Computed values

1. MnPtCl6 in R-3: PBEsol+DMFT largest paramagnetic-state d-shell local moment at long times 4.838 Bohr magnetons, maximum instantaneous local moment of a d shell 4.855 Bohr magnetons
2. Fe₃Pt₄In in Pmmm: PBEsol+DMFT largest paramagnetic-state d-shell local moment at long times 2.641 Bohr magnetons, maximum instantaneous local moment of a d shell 2.832 Bohr magnetons
3. NiIr₃Co₄ in C222: PBEsol+DMFT largest paramagnetic-state d-shell local moment at long times 0.656 Bohr magnetons, maximum instantaneous local moment of a d shell 1.613 Bohr magnetons, mass enhancement factor 1.786
4. Pt₃Ni₄ in R-3m, (11-20) surface, film thickness 4.0 Å: PBEsol+DMFT largest paramagnetic-state d-shell local moment at long times 0.760 Bohr magnetons, maximum instantaneous local moment of a d shell 1.048 Bohr magnetons
5. Co5NiCu in I4mm: PBEsol+DMFT largest paramagnetic-state d-shell local moment at long times 1.067 Bohr magnetons, maximum instantaneous local moment of a d shell 1.660 Bohr magnetons, mass enhancement factor 2.368
6. Co₄LiGaGe₂ in P4/nmm, superlattice period 2 + 2: PBEsol+DMFT largest paramagnetic-state d-shell local moment at long times 0.249 Bohr magnetons, maximum instantaneous local moment of a d shell 1.365 Bohr magnetons, mass enhancement factor 1.495
7. Ti₃Ag in Pm-3n: PBEsol+DMFT largest paramagnetic-state d-shell local moment at long times 0.261 Bohr magnetons, maximum instantaneous local moment of a d shell 1.689 Bohr magnetons, mass enhancement factor 1.271
8. FePtCuNi₂ in Pm, Pm chemical order, 47% hetero-pairs: PBEsol+DMFT largest paramagnetic-state d-shell local moment at long times 2.407 Bohr magnetons, maximum instantaneous local moment of a d shell 2.687 Bohr magnetons